Crystal	Space group	Theory	Shear modulus μ [GPa]	Elastic modulus [GPa]
Sc₈MoB₁₂O₃	P3̄m1	r²SCAN	178	414